Simulation summary

tetragonal Y₅Cu₄Al [#123] was studied in r2SCAN meta-GGA, where its shortest Y–Cu distance equals 2.98 Å and its shortest Y–Al distance equals 3.12 Å.
orthorhombic NaTl₂CaCl₅ [#36] was studied in r²SCAN+rVV10, where its shortest Na–Cl distance equals 2.60 Å, its shortest Ca–Cl distance equals 2.72 Å and its shortest Tl–Cl distance equals 3.07 Å.
Within r²SCAN+rVV10, monoclinic C₁₁H₁₃Cl₂N₃O₈ [#4] is found to have a shortest H–N distance of 1.02 Å, a shortest C–H distance of 1.08 Å, a shortest C–N distance of 1.34 Å, a closest C–C contact distance of 1.36 Å and a shortest O–Cl distance of 1.44 Å.
tetragonal Ca₅Rh₂Au [#140] was studied in r2SCAN meta-GGA, where its closest Rh–Rh contact distance equals 2.66 Å, its shortest Ca–Rh distance equals 2.95 Å and its shortest Ca–Au distance equals 3.26 Å.
monoclinic K₂Cu(SeO₃)₂ [#12] was studied in r²SCAN+U, where its shortest Se–O distance equals 1.67 Å, its shortest Cu–O distance equals 1.99 Å and its shortest K–O distance equals 2.71 Å.
triclinic C₁₆H₁₁NOS₂ [#2] was studied in r²SCAN+rVV10, where its shortest C–H distance equals 1.08 Å, its shortest C–O distance equals 1.21 Å, its shortest C–N distance equals 1.33 Å, its closest C–C contact distance equals 1.37 Å, its shortest N–S distance equals 1.63 Å and its shortest C–S distance equals 1.71 Å.
BaLa4Cu4FeO13 [P4/m] was studied in r2SCAN meta-GGA, where its shortest Cu–O distance equals 1.87 Å, its shortest Fe–O distance equals 1.96 Å, its shortest La–O distance equals 2.47 Å and its shortest Ba–O distance equals 2.95 Å.
tetragonal Al₂SiS [#122] was studied in r2SCAN meta-GGA, where its shortest Al–Si distance equals 2.40 Å and its shortest Al–S distance equals 2.42 Å.
tetragonal MnNiGe [#129] was studied in r2SCAN meta-GGA, where its shortest Ni–Ge distance equals 2.40 Å and its shortest Mn–Ge distance equals 2.51 Å.
cubic Ba₆Mg₂₃In [#225] was studied in r2SCAN meta-GGA, where its closest Mg–Mg contact distance equals 3.15 Å and its shortest Ba–In distance equals 3.42 Å.
Within r2SCAN meta-GGA, orthorhombic Sc₃Hf₂Zr₃ [#71] is found to have a shortest Hf–Zr distance of 3.16 Å, a shortest Sc–Hf distance of 3.18 Å and a shortest Sc–Zr distance of 3.20 Å.
Within r²SCAN+U, trigonal SrMoF₆ [#149] is found to have a shortest Mo–F distance of 1.97 Å and a shortest Sr–F distance of 2.43 Å.
orthorhombic LaTiN₂ [#59] was studied in r2SCAN meta-GGA, where its shortest Ti–N distance equals 1.97 Å and its shortest La–N distance equals 2.52 Å.
Within r²SCAN+rVV10, CuAu2Br6 [P21/c] is found to have a shortest Cu–Br distance of 2.41 Å and a shortest Au–Br distance of 2.53 Å.
Within r2SCAN meta-GGA, tetragonal SrAg₈Al₄ [#139] is found to have a closest Al–Al contact distance of 2.68 Å, a shortest Ag–Al distance of 2.72 Å and a shortest Sr–Ag distance of 3.25 Å.
Within r²SCAN+rVV10, triclinic C₇H₆ClNO₂ [#2] is found to have a shortest C–H distance of 1.08 Å, a shortest C–O distance of 1.22 Å, a shortest C–N distance of 1.32 Å, a closest C–C contact distance of 1.38 Å and a shortest C–Cl distance of 1.74 Å.